Computed values

DFT (r2SCAN) run on YCrOSe2 (C2/m) finished: energy above the ground-state hull = 36 meV/atom, crystal binding energy relative to isolated atoms = 5.19 eV/atom, total density of states (TDOS) at EF = 0.04 per eV per atom, bare Sommerfeld coefficient = 0.45 mJ/(mol K²), volumetric mass density = 5.94 g/cm^3
DFT (r2SCAN) run on GaRh6Ti5 (Immm) finished: energy above the ground-state hull = 20 meV/atom, crystal binding energy relative to isolated atoms = 5.75 eV/atom, total density of states (TDOS) at EF = 0.66 per eV per atom, bare Sommerfeld coefficient = 18.6 mJ/(mol K²), volumetric mass density = 8.84 g/cm^3
DFT (r2SCAN) run on Gd3Pt (Pnma) finished: energy above the ground-state hull = 19 meV/atom, crystal binding energy relative to isolated atoms = 5.13 eV/atom, total density of states (TDOS) at EF = 0.86 per eV per atom, bare Sommerfeld coefficient = 8.08 mJ/(mol K²), volumetric mass density = 9.58 g/cm^3, E_form (SOC) = -0.684 eV/atom
DFT (r2SCAN) run on Y4CoB14 (P4/mnc) finished: energy above the ground-state hull = 0.0 meV/atom, crystal binding energy relative to isolated atoms = 6.34 eV/atom, total density of states (TDOS) at EF = 0.26 per eV per atom, bare Sommerfeld coefficient = 11.4 mJ/(mol K²), volumetric mass density = 4.81 g/cm^3
DFT (r2SCAN) run on Zn7Co5La (Imm2) finished: energy above the ground-state hull = 71 meV/atom, crystal binding energy relative to isolated atoms = 3.04 eV/atom, total density of states (TDOS) at EF = 0.49 per eV per atom, bare Sommerfeld coefficient = 15.1 mJ/(mol K²), volumetric mass density = 7.98 g/cm^3
r²SCAN+rVV10 run on BaCoSn (P4/nmm) finished: energy above the ground-state hull = 304 meV/atom, crystal binding energy relative to isolated atoms = 3.84 eV/atom, total density of states (TDOS) at EF = 0.66 per eV per atom, bare Sommerfeld coefficient = 4.65 mJ/(mol K²), volumetric mass density = 6.22 g/cm^3, E_form (SOC) = -0.277 eV/atom
r²SCAN+rVV10 run on Pu2SeCl2 (R-3m) finished: energy above the ground-state hull = 67 meV/atom, crystal binding energy relative to isolated atoms = 4.65 eV/atom, total density of states (TDOS) at EF = 0.65 per eV per atom, bare Sommerfeld coefficient = 7.60 mJ/(mol K²), volumetric mass density = 8.05 g/cm^3, E_form (SOC) = -2.046 eV/atom
DFT (r2SCAN) run on RhSc3 (Pnma) finished: energy above the ground-state hull = 9 meV/atom, crystal binding energy relative to isolated atoms = 4.94 eV/atom, total density of states (TDOS) at EF = 0.81 per eV per atom, bare Sommerfeld coefficient = 7.60 mJ/(mol K²), volumetric mass density = 4.63 g/cm^3
DFT (r2SCAN) run on Zn4LaSi3 (P4/mmm) finished: energy above the ground-state hull = 69 meV/atom, crystal binding energy relative to isolated atoms = 3.25 eV/atom, total density of states (TDOS) at EF = 0.21 per eV per atom, bare Sommerfeld coefficient = 3.92 mJ/(mol K²), volumetric mass density = 5.62 g/cm^3
DFT (r2SCAN) run on SnAu4AgMg2 (R-3m) finished: energy above the ground-state hull = 59 meV/atom, crystal binding energy relative to isolated atoms = 3.23 eV/atom, total density of states (TDOS) at EF = 0.26 per eV per atom, bare Sommerfeld coefficient = 4.96 mJ/(mol K²), volumetric mass density = 12.05 g/cm^3, E_form (SOC) = -0.319 eV/atom
DFT (r2SCAN) run on GaFe6Mn (P-6m2) finished: energy above the ground-state hull = 118 meV/atom, crystal binding energy relative to isolated atoms = 4.21 eV/atom, total density of states (TDOS) at EF = 0.67 per eV per atom, bare Sommerfeld coefficient = 12.72 mJ/(mol K²), volumetric mass density = 7.87 g/cm^3
DFT (r2SCAN) run on Zn3AgCa4 (Pmm2) finished: energy above the ground-state hull = 7 meV/atom, crystal binding energy relative to isolated atoms = 2.22 eV/atom, total density of states (TDOS) at EF = 0.69 per eV per atom, bare Sommerfeld coefficient = 12.96 mJ/(mol K²), volumetric mass density = 3.65 g/cm^3
DFT (r2SCAN) run on Ni15PtGe4 (P4/mmm) finished: energy above the ground-state hull = 27 meV/atom, crystal binding energy relative to isolated atoms = 4.74 eV/atom, total density of states (TDOS) at EF = 0.88 per eV per atom, bare Sommerfeld coefficient = 41.6 mJ/(mol K²), volumetric mass density = 10.11 g/cm^3, E_form (SOC) = -0.187 eV/atom
DFT (r2SCAN) run on Ti3GeCN (P-3m1) finished: energy above the ground-state hull = 19 meV/atom, crystal binding energy relative to isolated atoms = 6.28 eV/atom, total density of states (TDOS) at EF = 0.34 per eV per atom, bare Sommerfeld coefficient = 4.80 mJ/(mol K²), volumetric mass density = 5.62 g/cm^3
DFT (r2SCAN) run on CeSr2Cs3O6 (C2/m) finished: energy above the ground-state hull = 65 meV/atom, crystal binding energy relative to isolated atoms = 4.60 eV/atom, total density of states (TDOS) at EF = 0.76 per eV per atom, bare Sommerfeld coefficient = 21.5 mJ/(mol K²), volumetric mass density = 5.47 g/cm^3
DFT (r2SCAN) run on Al8NiSc2 (P4/mmm) finished: energy above the ground-state hull = 4 meV/atom, crystal binding energy relative to isolated atoms = 4.27 eV/atom, total density of states (TDOS) at EF = 0.28 per eV per atom, bare Sommerfeld coefficient = 7.4 mJ/(mol K²), volumetric mass density = 3.35 g/cm^3
DFT (r2SCAN) run on AgPt2Sr4 (Cm) finished: energy above the ground-state hull = 30 meV/atom, crystal binding energy relative to isolated atoms = 3.69 eV/atom, total density of states (TDOS) at EF = 0.34 per eV per atom, bare Sommerfeld coefficient = 5.60 mJ/(mol K²), volumetric mass density = 6.33 g/cm^3, E_form (SOC) = -0.592 eV/atom
DFT (r2SCAN) run on Heusler VFe2Si finished: energy above the ground-state hull = 0.0 meV/atom, crystal binding energy relative to isolated atoms = 5.03 eV/atom, total density of states (TDOS) at EF = 0.36 per eV per atom, bare Sommerfeld coefficient = 3.40 mJ/(mol K²), volumetric mass density = 7.10 g/cm^3
DFT (r2SCAN) run on VGe (P213) finished: energy above the ground-state hull = 75 meV/atom, crystal binding energy relative to isolated atoms = 4.54 eV/atom, total density of states (TDOS) at EF = 0.46 per eV per atom, bare Sommerfeld coefficient = 2.16 mJ/(mol K²), volumetric mass density = 7.23 g/cm^3
DFT (r2SCAN) run on Zr8C5 (R-3m) finished: energy above the ground-state hull = 26 meV/atom, crystal binding energy relative to isolated atoms = 7.26 eV/atom, total density of states (TDOS) at EF = 0.30 per eV per atom, bare Sommerfeld coefficient = 9.2 mJ/(mol K²), volumetric mass density = 6.27 g/cm^3
DFT (r2SCAN) run on InZr6Sc (P4/mmm) finished: energy above the ground-state hull = 56 meV/atom, crystal binding energy relative to isolated atoms = 5.18 eV/atom, total density of states (TDOS) at EF = 1.05 per eV per atom, bare Sommerfeld coefficient = 19.84 mJ/(mol K²), volumetric mass density = 6.39 g/cm^3
DFT (r2SCAN) run on Au2PdNiBa8 (P2/m) finished: energy above the ground-state hull = 27 meV/atom, crystal binding energy relative to isolated atoms = 3.03 eV/atom, total density of states (TDOS) at EF = 0.55 per eV per atom, bare Sommerfeld coefficient = 15.5 mJ/(mol K²), volumetric mass density = 4.96 g/cm^3, E_form (SOC) = -0.373 eV/atom
DFT (r2SCAN) run on Ga3Pd7 (C2/m) finished: energy above the ground-state hull = 1 meV/atom, crystal binding energy relative to isolated atoms = 4.31 eV/atom, total density of states (TDOS) at EF = 0.28 per eV per atom, bare Sommerfeld coefficient = 6.6 mJ/(mol K²), volumetric mass density = 10.82 g/cm^3
DFT (r2SCAN) run on Pt3RhTa (C2/c) finished: energy above the ground-state hull = 57 meV/atom, crystal binding energy relative to isolated atoms = 6.67 eV/atom, total density of states (TDOS) at EF = 0.98 per eV per atom, bare Sommerfeld coefficient = 11.60 mJ/(mol K²), volumetric mass density = 18.93 g/cm^3, E_form (SOC) = -0.576 eV/atom
DFT (r2SCAN) run on Al2ZnCu4Ti (I4_1/amd) finished: energy above the ground-state hull = 65 meV/atom, crystal binding energy relative to isolated atoms = 3.83 eV/atom, total density of states (TDOS) at EF = 0.19 per eV per atom, bare Sommerfeld coefficient = 3.52 mJ/(mol K²), volumetric mass density = 6.66 g/cm^3
DFT (r2SCAN) run on Ru2CoV3 (P4/mmm) finished: energy above the ground-state hull = 30 meV/atom, crystal binding energy relative to isolated atoms = 5.49 eV/atom, total density of states (TDOS) at EF = 0.84 per eV per atom, bare Sommerfeld coefficient = 11.82 mJ/(mol K²), volumetric mass density = 8.84 g/cm^3
DFT (r2SCAN) run on Pd3SrBaP3 (Immm) finished: energy above the ground-state hull = 20 meV/atom, crystal binding energy relative to isolated atoms = 4.27 eV/atom, total density of states (TDOS) at EF = 0.29 per eV per atom, bare Sommerfeld coefficient = 5.44 mJ/(mol K²), volumetric mass density = 6.63 g/cm^3
DFT (r2SCAN) run on NiPd5S (P4/mmm) finished: energy above the ground-state hull = 61 meV/atom, crystal binding energy relative to isolated atoms = 4.12 eV/atom, total density of states (TDOS) at EF = 0.50 per eV per atom, bare Sommerfeld coefficient = 8.19 mJ/(mol K²), volumetric mass density = 9.97 g/cm^3
DFT (r2SCAN) run on Bi3Zr13 (Amm2) finished: energy above the ground-state hull = 75 meV/atom, crystal binding energy relative to isolated atoms = 5.22 eV/atom, total density of states (TDOS) at EF = 0.99 per eV per atom, bare Sommerfeld coefficient = 37.3 mJ/(mol K²), volumetric mass density = 7.97 g/cm^3, E_form (SOC) = -0.148 eV/atom
DFT (r2SCAN) run on Ga3Zn4MgY2 (P-4m2) finished: energy above the ground-state hull = 37 meV/atom, crystal binding energy relative to isolated atoms = 2.90 eV/atom, total density of states (TDOS) at EF = 0.29 per eV per atom, bare Sommerfeld coefficient = 6.8 mJ/(mol K²), volumetric mass density = 6.04 g/cm^3
DFT (r2SCAN) run on Ga3RhY2 (Cm) finished: energy above the ground-state hull = 37 meV/atom, crystal binding energy relative to isolated atoms = 4.53 eV/atom, total density of states (TDOS) at EF = 0.58 per eV per atom, bare Sommerfeld coefficient = 8.22 mJ/(mol K²), volumetric mass density = 6.89 g/cm^3
DFT (r2SCAN) run on ordered Hf0.5Ti2.5Mn2 (P4/mmm) finished: energy above the ground-state hull = 44 meV/atom, crystal binding energy relative to isolated atoms = 4.33 eV/atom, total density of states (TDOS) at EF = 1.04 per eV per atom, bare Sommerfeld coefficient = 12.20 mJ/(mol K²), volumetric mass density = 7.09 g/cm^3, E_form (SOC) = -0.065 eV/atom